First-principles data

Nd3Au3Sb4 (I-43d) by r2SCAN+rVV10 (remark: without LO-TO splitting) -> ω_max(Γ) 163 cm⁻¹
Ge4Te3Se (R3m) by r2SCAN and r2SCAN+rVV10 -> high-frequency dielectric constant ε∞ 36.1, ionic permittivity 56.4, real part of the refractive index 6.01, n_max − n_min 0.606, normal-incidence reflectance below the band gap 0.511, high-frequency polarizability α∞ 46.4 Å³ per formula unit
Cs2SiS3 (C2/m) by r2SCAN+rVV10 -> average net Bader charge per Cs atom 0.82 e, average net Bader charge per Si atom 2.67 e, average net Bader charge per S atom -1.44 e
Ba2SiSe4 (P2_1/m), Si_Se center, 2e (0.59, 0.25, 0.36) by HSE06 hybrid DFT -> (−1/−2) charge transition level above the VBM 2.56 eV, (−1/−2) charge transition level below the CBM 0.69 eV
Cd4SeS2Te (Cm) by HSE06 hybrid DFT -> calculated energy band gap 1.17 eV
F-43m CuBr(110) on a P-4m2 Ga2AsP(100) [zincblende (110)] substrate, coincidence cell 3 by HSE06 hybrid DFT (remark: this method missed its lab check) -> valence band discontinuity ΔEv (positive if higher in CuBr) -0.28 eV, conduction band discontinuity ΔEc (positive if higher in CuBr) 0.13 eV
zinc-blende GaAs (F-43m), (100) surface, ending in half a plane of Ga over As by r2SCAN meta-GGA -> half the trace of the surface stress tensor (tensile positive) 0.1 N/m
MgFeScO4 (Imma) by r2SCAN+U -> average net Bader charge per Mg atom 1.75 e, average net Bader charge per Fe atom 1.86 e, average net Bader charge per Sc atom 2.08 e, average net Bader charge per O atom -1.42 e
Ag4NiF7 (P-1) by r2SCAN+U -> enthalpy of formation -1.47 eV atom⁻¹
TiMo5 (Cmmm) by r2SCAN meta-GGA -> DOS(EF) 0.55 per eV per atom
CrSiF6 (P-1) by r2SCAN+U and HSE06 -> total (electronic + ionic) dielectric constant 4.9
AuAsTe4 (C2/m), +0.75% uniaxial strain along [100] by MACE-MPA-0 (machine-learned potential) -> wavenumber of the lowest-lying optical phonon at the Brillouin zone centre (negative if imaginary) 31.20 cm⁻¹
La2IrPtC (P4/mmm) by r2SCAN meta-GGA -> second-order elastic constant C11 177 GPa, second-order elastic constant C12 68.2 GPa, second-order elastic constant C13 47.4 GPa, second-order elastic constant C33 423 GPa, second-order elastic constant C44 13.6 GPa, second-order elastic constant C66 37.6 GPa
CuTiGe (Pnma), (010) surface, 5.7 Å thick film by DFT-LDA (remark: doubtful: it includes the strain energy of another functional's geometry) -> surface energy γ 2.20 J/m²
SrCuScSe2S (Cmcm) by r2SCAN meta-GGA -> energy above the ground-state hull 0.0 meV per atom, cohesive energy (E_coh) 4.71 eV atom⁻¹, calculated density 4.95 g/cm³
half-Heusler NbCoSn, CB electrons by HSE06 + SOC -> Seebeck coefficient (1e+18 cm⁻³ doping, 600 K) -679 μV/K, Seebeck coefficient (1e+19 cm⁻³ doping, 600 K) -481 μV/K, Seebeck coefficient (1e+20 cm⁻³ doping, 600 K) -287 μV/K, Seebeck coefficient (1e+21 cm⁻³ doping, 600 K) -120 μV/K
SrYS2 (R-3m) by r2SCAN meta-GGA -> average net Bader charge per Sr atom 1.41 e, average net Bader charge per Y atom 1.83 e, average net Bader charge per S atom -1.62 e
KVBrCl6 (C2) by r2SCAN+rVV10 -> distance between the nearest vanadium and chlorine atoms 2.22 Å, distance between the nearest bromine and chlorine atoms 2.39 Å, distance between the nearest potassium and chlorine atoms 3.07 Å
Ca2Fe6AlTi6TaO24 (R-3) by r2SCAN+U -> calculated energy band gap 1.49 eV
ScCrI6 (P-31m) by r2SCAN+U+rVV10 -> modulus of the Cr atomic spin moment with SO coupling 3.20 μB
C40 niobium disilicide by BEEF-vdW, with its ensemble's spread -> enthalpy of formation -0.54 eV atom⁻¹; vs measured: formation enthalpy -138.2 kJ/mol, or -0.4774 eV/atom
m-zirconia, N_O–F_O center by HSE06 hybrid DFT (remark: F_O–N_O(+5) may not be converged) -> pairing energy (positive if bound) for F_O^{•} + N_O^{••••} -> (F_O–N_O)^{•••••} -0.54 eV
CaRh3P2 (C2/m) by r2SCAN meta-GGA -> Fermi-level DOS projected onto Ca 3d orbitals (per eV per Ca atom) 0.16, Fermi-level DOS projected onto Rh 4d orbitals (per eV per Rh atom) 0.41, Fermi-level DOS projected onto P 3p orbitals (per eV per P atom) 0.23
Ba2Cu3GaSn4 (P-4m2) by r2SCAN meta-GGA -> bare conduction-electron plasma energy Ep 4.37 eV, minimum unscreened plasma energy over polarizations 2.56 eV, lowest plasmon energy ħω_pl 11.77 eV, solar absorptance of an opaque sample 42 %, daylight transmittance of a 10 nm film 29 %, width of the hyperbolic region 0.00 eV